Q: What does r²SCAN give for GaTi3N2 [No. 194]?
A: The shear modulus G is 128 GPa and the modulus of elasticity is 315 GPa.

Task: estimate the r²SCAN result for LiYbW2O8 [No. 13].
Answer: Yb 5d electron count per atom (filled states) 1.1, VBM-referenced center of mass of the occupied Yb 5d partial DOS -3.33 eV, Yb 4f electron count per atom (filled states) 13, VBM-referenced center of mass of the occupied Yb 4f partial DOS -1.26 eV, W 5d electron count per atom (filled states) 3.0 and VBM-referenced center of mass of the occupied W 5d partial DOS -4.17 eV

Task: estimate the r²SCAN+rVV10 with HSE06 band edges result for v(S) in Sb4Se3S3 [No. 26] (2b position, fractional coordinates 0.5, 0.45, 0.27, optimal growth conditions for forming the defect) (remark: further charges may be stable).
Answer: formation energy for E_F in the middle of the band gap 0.58 eV

Task: estimate the r²SCAN result for Sm(SO4)(OH) [No. 14] (remark: without LO-TO splitting).
Answer: highest phonon wavenumber at q = 0 (without LO–TO splitting) 3684 cm^-1

Task: estimate the r²SCAN+U result for CaLaMn2O6 [No. 11].
Answer: 3d-projected local density of states at the Fermi level per eV per calcium atom 0.006, 5d-projected local density of states at the Fermi level per eV per lanthanum atom 0.007, 4f-projected local density of states at the Fermi level per eV per lanthanum atom 0.002, 3d-projected local density of states at the Fermi level per eV per manganese atom 0.35 and 2p-projected local density of states at the Fermi level per eV per oxygen atom 0.078

Q: What does r²SCAN+rVV10 give for Rb3Sc2Cl9 [R-3c] (at 300 K)?
A: The median MFP of heat-carrying phonons is 3.6 nm, the median group velocity of heat-carrying phonons is 1.8 km/s and the median phonon scattering time for heat-carrying modes is 2.2 ps.

Task: estimate the r²SCAN result for Sc2OsZn [P4/mmm].
Answer: wavelength of the dip in R(λ) 750 nm and reflectance R(λ_dip) 45 %

Q: What does r²SCAN+rVV10 give for La2Yb2Te5 [C2/m]?
A: The volume is 35.9 Å³/atom.

Q: What does HSE06 give for NaNi2CoF8 [Cmmm]?
A: The calculated band-gap energy is 2.67 eV.

Task: estimate the GGA-PBEsol result for MgCdBe2S4 [P3m1].
Answer: K_0 71 GPa

Task: estimate the r²SCAN result for Y3Al3Sn2 [No. 63].
Answer: elastic constant C11 113 GPa, elastic constant C12 56.3 GPa, elastic constant C13 61.1 GPa, elastic constant C22 142 GPa, elastic constant C23 14.6 GPa and elastic constant C33 126 GPa

Task: estimate the r²SCAN result for HfTaW [No. 74].
Answer: K_0 196 GPa